| formula | symmetry | functional | remark | result |
|---|---|---|---|---|
| AgInSe2 (silver indium selenide) | R-3m, rhombohedral | PET-OMat-S (machine-learned potential) | - | unit-cell volume (hexagonal axes) 276.4 Å³; number of atoms in the cell 12 |
| Al6Ni | R-3m, rhombohedral | EAM (force field) | - | unit-cell volume (hexagonal axes) 333.9 Å³; number of formula units Z 3 |
| Br6NbV | P-31m, trigonal | r²SCAN+D3(BJ) | - | unit-cell volume 229.3 Å³; number of formula units Z 1; volume per atom 28.67 Å³ |
| MgSiP2 (magnesium silicon phosphide) | Pna21, orthorhombic | SevenNet-l3i5 (machine-learned potential) | - | unit-cell volume 341.0 Å³; number of formula units Z 4 |
| AlGaO3 | Cmcm, orthorhombic | SevenNet-0 (machine-learned potential) | - | unit-cell volume 180.9 Å³; number of formula units Z 4; volume per atom 9.044 Å³ |
| Bi4CuLa2Ni | P-4m2, tetragonal | r²SCAN+rVV10 | - | unit-cell volume (Z = 1) 208.8 Å³; volume per atom 26.10 Å³ |
| Hg3STe2 | I-4m2, tetragonal | PET-OMAD-S (machine-learned potential) | - | unit-cell volume (12 atoms) 376.1 Å³ |
| Cd4Mg2S5Se | P3m1, trigonal | DFT (LDA) | - | unit-cell volume (Z = 1) 288.8 Å³ |
| As3GaLa2Ni4 | P-4m2, tetragonal | DFT (r2SCAN) | - | unit-cell volume 169.2 Å³; number of formula units Z 1 |
| B-type yttrium oxide | - | DFT (r2SCAN) | - | unit-cell volume 412.5 Å³; number of formula units Z 6 |
| PrPt | Pnma, orthorhombic | PET-OMat (a learned potential that was trained on PBE), at its own relaxed structure and not DFT's | - | unit-cell volume 198.6 Å³; number of atoms in the cell 8 |
| kiddcreekite (Cu6S8SnW) | - | DFT (r2SCAN) | - | unit-cell volume (64 atoms) 1261 Å³ |
| Bi4Y2Zn | P-4m2, tetragonal | r²SCAN+rVV10 | - | unit-cell volume (Z = 1) 196.2 Å³ |
| F6LiRu | R-3, rhombohedral | DFT (r2SCAN) | doubtful | unit-cell volume (hexagonal axes) 295.5 Å³; number of formula units Z 3 |
| CdGeLi2S3Te | Cm, monoclinic | DFT (r2SCAN) | - | unit-cell volume 373.0 Å³; number of atoms in the cell 16 |
| Hg2OS | I-42d, tetragonal | hybrid DFT (HSE06) | - | unit-cell volume 344.3 Å³; number of formula units Z 4 |